VASP (HSE06 on PBE+U geometries) gives 4-nm-thick Sr-doped Ga22In14N36 a level above the valence edge of 0.8068 eV, a barrier to electron capture of 0.218 eV, a log10 of the SRH lifetime of -7.17 s and a log10 of the internal quantum efficiency at 10 A/cm² of 1.67 %.

VASP (HSE06 on PBE+U geometries) predicts that the C-Ge defect in GaN has a level above the valence edge of 0.3377 eV, a barrier to hole capture of 0.000737 eV, a log10 of the hole capture coefficient of -6.35 cm³/s and a luminescence energy of 2.57 eV.

VASP (PBE+U) predicts that the C-Si defect in Al12Ga24N36 has a level above the valence edge of 0.5569 eV, a barrier to hole capture of 0.0113 eV and a log10 of the hole capture coefficient of -6.61 cm³/s.

VASP (PBE+U) predicts that Ga21In15N36:Ca (thickness 700 nm, background doping 1e17 cm⁻³) has a level above the valence edge of 0.4558 eV and an open-circuit voltage of 1.49 V.

VASP (PBE+U) gives Sr in 10 nm of Ga17In19N36 a level above the valence edge of 0.7611 eV, a barrier to electron capture of 0.0756 eV, a log10 of the SRH lifetime of -9.19 s and an internal quantum efficiency at 1000 A/cm² of 1.58 %.

VASP (PBE+U) gives Ca in 800 nm of Ga20In16N36, doped to 4e17 cm⁻³ a level above the valence edge of 0.4694 eV, a log10 of the SRH lifetime of -5.68 s, an open-circuit voltage of 1.44 V, a solar efficiency of 20.1 % and a log10 of the dark current of -24.8 A/cm².

VASP (HSE06 on PBE+U geometries) predicts that Hg in a 400 nm thick Ga19In17N36 layer doped to 3 × 10¹⁶ cm⁻³ has a level above the valence edge of 0.7583 eV and an open-circuit voltage of 1.36 V.

VASP (HSE06 on PBE+U geometries) predicts that zinc in AlN has a level above the valence edge of 0.9162 eV and a luminescence energy of 4.15 eV.